| Formula | Symmetry | Functional | Perceptual lightness L* | CIELAB a* (+ red, − green) | b* | Chroma (C*ab) |
|---|---|---|---|---|---|---|
| tetragonal Hf₂WAu | P4/mmm, No. 123 | DFT-r2SCAN | 74 | -1 | -4 | 4 |
| monoclinic RhSnS₄ | C2/m, No. 12 | r2SCAN+rVV10 | 62 | 0.00 | -10 | 10 |
| orthorhombic Ba₃Pd₂P₂ | Immm, No. 71 | r2SCAN+rVV10 | 70 | -3 | 5 | 6 |
| orthorhombic La₄Bi₃As | Cmmm, No. 65 | r2SCAN+rVV10 | 66 | -2 | -5 | 5 |
| tetragonal Y₅Au₂Sb | I4/mcm, No. 140 | DFT-r2SCAN | 73 | 1 | 10 | 10 |
| Fe5Zn2Al | I4/mmm | DFT-r2SCAN | 82 | 0.00 | 5 | 5 |
| SrCu2Ga5 | Immm | DFT-r2SCAN | 87 | -1 | 0.00 | 1 |
| Y3Ru2Pt | P4/mmm | DFT-r2SCAN | 75 | 7 | 5 | 8 |
| monoclinic La₆Ir₂AsSe₃ | C2/m, No. 12 | r2SCAN+rVV10 | 65 | -3 | -6 | 7 |
| tetragonal Ba₂PdAu₃Ge₄ | P-4m2, No. 115 | DFT-r2SCAN | 77 | -2 | 10 | 10 |
| tetragonal BaNi₂SbAs | P4/nmm, No. 129 | DFT-r2SCAN | 65 | 11 | 4 | 12 |
| orthorhombic CaPd₄ | Imma, No. 74 | DFT-r2SCAN | 80 | -1 | 3 | 3 |